DFT results

| compound | space group | theory | result |
|---|---|---|---|
| Be12Pt | I4/mmm | r2SCAN meta-GGA | DOS at EF with SOC 0.13 per eV per atom; cohesion energy calculated with SO coupling 3.99 eV per atom |
| Sn2Ni9Ge | P4/mmm | r2SCAN meta-GGA | DOS at EF with SOC 0.47 per eV per atom |
| FeTiHf | Imma | r2SCAN meta-GGA | DOS at EF with SOC 0.49 per eV per atom; cohesion energy calculated with SO coupling 5.23 eV per atom |
| FeMo2Ta3 | P4/mmm | r2SCAN meta-GGA | DOS at EF with SOC 0.55 per eV per atom |
| Ca2Pt4GaSn3 | P-4m2 | r2SCAN meta-GGA | DOS at EF with SOC 0.48 per eV per atom |
| Pt3AgO6 | Cmmm | r2SCAN meta-GGA | DOS at EF with SOC 0.25 per eV per atom |
| Sr2Pb3 | P4/mbm | r2SCAN meta-GGA | DOS at EF with SOC 0.46 per eV per atom |
| Rh9VTa2 | P4/mmm | r2SCAN meta-GGA | DOS at EF with SOC 0.48 per eV per atom; cohesion energy calculated with SO coupling 6.15 eV per atom |
| Rh2ZrTe3 | P21/m | r²SCAN+rVV10 | DOS at EF with SOC 0.69 per eV per atom |
| Y8Bi3SbTe4 | R-3m | r²SCAN+rVV10 | DOS at EF with SOC 0.39 per eV per atom |
| Pt4SnSb3 | Pmm2 | r2SCAN meta-GGA | DOS at EF with SOC 0.38 per eV per atom |
| Ir3GdB2 | P6/mmm | r2SCAN meta-GGA | DOS at EF with SOC 0.14 per eV per atom |
| MoW3Ta4 | Pmmm | r2SCAN meta-GGA | DOS at EF with SOC 0.78 per eV per atom |
| Sn4InZn3Sr2 | P-4m2 | r2SCAN meta-GGA | DOS at EF with SOC 0.17 per eV per atom |
| Ag4HfSc5 | P4/mmm | r2SCAN meta-GGA | DOS at EF with SOC 0.77 per eV per atom |
| La9CSb5O4 | P4/n | r²SCAN+rVV10 | DOS at EF with SOC 0.11 per eV per atom |